DFT results

SevenNet-l3i5+D3(BJ) (machine-learned potential) run on BiCa8As3O2 (Amm2, orthorhombic) finished: volume of the unit cell = 650.9 Å³, number of formula units Z = 2
PET-OMat-S (machine-learned potential) run on Zn4CuSi (P4/mmm) finished: unit-cell volume = 99.19 Å³, number of formula units Z = 1, volume per atom = 16.53 Å³
r2SCAN run on GaNiMo (Imma, orthorhombic) finished: unit cell volume (Z = 4) = 155.3 Å³
r2SCAN run on TiAg2SrS4 (I-42m, tetragonal) finished: volume of the conventional unit cell (Z = 2) = 366.6 Å³, volume per atom = 22.91 Å³
AM05 run on In2SbBi (I-42d) finished: cell volume (Z = 4) = 586.2 Å³
HSE06 run on HgMgSe2 (Cm, monoclinic) finished: volume of the unit cell = 223.0 Å³, number of formula units Z = 2
r2SCAN+rVV10 run on Sc3Hf2TaCo6 (Cmmm) finished: cell volume V (Z = 2) = 368.4 Å³
B1WC run on Cs2Mg2Si2O7 (P-31m) finished: unit-cell volume = 164.2 Å³, number of formula units Z = 1